Computed values

Gd2W4O15 (P21/c) by derived from Berry phases for the Born charges (r2SCAN+U) → largest principal Born charge of W 5.79 e